First-principles data

## Fe₂Pd₈Te (space group C2/m, no. 12)
r²SCAN results
magnetisation: 0.58 T
spin polarisation at Fermi level: -36 %

## LaAgC (space group C2/m, no. 12)
r²SCAN results
unscreened plasma energy of free electrons: 3.17 eV
least unscreened plasma energy over polarisations: 2.41 eV
lowest plasmon: 11.94 eV
plasmonic quality −ε1/ε2 at 633 nm: 0.13
sunlight absorbed by an opaque piece: 49 %
daylight through a 10 nm film: 41 %

## VNi₄Ir (space group C2/m, no. 12), Ir-193 Mossbauer data
r²SCAN results
isomer shift against Ir metal (Ir): 1.37 mm/s

## LaCeTaN4 (space group Cmcm)
r2SCAN + spin-orbit coupling results
valence spin splitting: 0.00 meV
valence spin splitting coefficient α: 0.00 eV Å
conduction spin splitting: 0.00 meV
conduction spin splitting coefficient α: 0.00 eV Å

## cubic PbS (100)/cubic Ca₃SnO (100) stack
r2SCAN+rVV10 results
work of separation: 0.79 J/m²
shortest distance across: 2.38 Å

## YCd₄O(BO₃)₃ (space group Cm, no. 8)
B3LYP results
formation energy: -2.24 eV per atom

## Ga_Si at the C54-TiSi₂(010)/Si(001) interface, 1.35×10¹⁴ per cm²
r²SCAN results
remark: an idealized interface; this method failed its lab check
electron barrier: 0.30 eV
hole barrier: 0.48 eV

## eta-carbide Mo₃Ni₃C
r²SCAN results
formation energy: -0.04 eV per atom

## AgCdTeBr (space group R3m, no. 160)
r2SCAN+rVV10 results
distance to the next valence band: 0.00 eV

## C₄H₄Ag₂O₄S (space group P2₁/c, no. 14)
r2SCAN+rVV10 results
electrons per atom (filled shells, O 2p): 4.7
band centre from the valence band top (filled shells, O 2p): -4.34 eV
electrons per atom (filled shells, S 3p): 3.9
band centre from the valence band top (filled shells, S 3p): -4.12 eV

## SbAsS₃ (space group Cmc2₁, no. 36)
rev-vdW-DF2 results
magnetic moment: 0.00 μB per atom

## YSF (space group P63/mmc), electrons
r2SCAN + spin-orbit coupling results
highest power factor over relaxation time (300 K): 13 ×10¹⁰ W/(m K² s)
highest power factor over relaxation time (600 K): 36 ×10¹⁰ W/(m K² s)
highest power factor over relaxation time (900 K): 61 ×10¹⁰ W/(m K² s)

## FrNaPo (space group P4/nmm, no. 129)
r2SCAN shifted to the HSE06 gap + spin-orbit coupling results
calculated onset above band gap: 0.24 eV
onset of direct absorption at 10 per μm: 2.71 eV
direct absorption at 589 nm: 6.0 per μm
efficiency of an ideal solar cell 0.5 μm thick by direct absorption: 25.2 %

## PdAgAuIn (space group F4̄3m, no. 216)
r²SCAN results
permittivity at 633 nm (ε1): -9.6
permittivity at 633 nm (ε2): 2.0

## HfCo₆As₄ (space group P6̄m2, no. 187)
r²SCAN results
mean Bader basin volume (Hf): 13.5 Å³
mean Bader basin volume (Co): 11.0 Å³
mean Bader basin volume (As): 15.6 Å³

## Mo3TcO11 (space group Cm)
r2SCAN+U results
lead of parallel spins over the best other order: -166 meV per magnetic atom

## CaBi₂O₄ (space group C2/c, no. 15), Bi_Ca defect, site 8f at 0.21 0.21 0.34, in the growth that favours it most
r2SCAN with HSE06 band edges results
remark: further charges may be stable
formation energy with Fermi level at valence band top (charge +1): -2.31 eV

## LaRhTe (space group P6₃/mmc, no. 194)
r²SCAN results
nearest neighbours (Rh–Te): 2.61 Å
nearest neighbours (La–Rh): 3.34 Å

## Au₆ZnGa₂ (space group C2/m, no. 12)
r²SCAN results
states at the Fermi level: 0.26 per eV per atom

## Li₂RuO₃ (space group C2/m, no. 12)
r²SCAN results
formation energy: -1.71 eV per atom

## LaMg₆Cu₆ (space group Immm, no. 71)
r²SCAN results
nearest neighbours (Cu–Cu): 2.58 Å
nearest neighbours (Mg–Cu): 2.69 Å
nearest neighbours (La–Mg): 3.14 Å

## Tl₂PbThS₄ (space group P2/m, no. 10)
r2SCAN shifted to the HSE06 gap + spin-orbit coupling results
calculated onset above band gap: 0.48 eV
onset of direct absorption at 10 per μm: 2.72 eV
direct absorption at 589 nm: 3.0 per μm
efficiency of an ideal solar cell 0.5 μm thick by direct absorption: 17.5 %

## Ca₂PO₃N (space group Pnma, no. 62), neutral V_P defect, P-rich
r²SCAN results
unrelaxed formation energy: 14.89 eV
change of net moment: 1 μB

## CsZn₄As₂P (space group P4/mmm, no. 123)
r²SCAN results
energy above hull: 0.0 meV/atom
cohesive energy: 2.38 eV/atom
density: 5.29 g/cm³